Simulation summary

formula  symmetry  method  remark  result
amorphous C86H14 at 2.292 g/cm³  -  r²SCAN+rVV10  a learned potential made the glass  scalar pressure P 3.7 GPa
Cs₂NaBP₂  C2/m, #12  DFT-HSE06  -  calculated band gap E_g 2.43 eV
La4Pd2In5  P2/m  DFT-r2SCAN  -  Im ε_inter at ħω = 0.5 eV 79; Im ε_inter at ħω = 0.75 eV 48; Im ε_inter at ħω = 1 eV 37; Im ε_inter at ħω = 1.25 eV 27; Im ε_inter at ħω = 1.5 eV 22; Im ε_inter at ħω = 2 eV 16
VCoNiAl  F4̄3m, #216  DFT-r2SCAN  -  Im ε_inter at ħω = 0.5 eV 8.1; Im ε_inter at ħω = 0.75 eV 11; Im ε_inter at ħω = 1 eV 12; Im ε_inter at ħω = 1.25 eV 15; Im ε_inter at ħω = 1.5 eV 16; Im ε_inter at ħω = 2 eV 27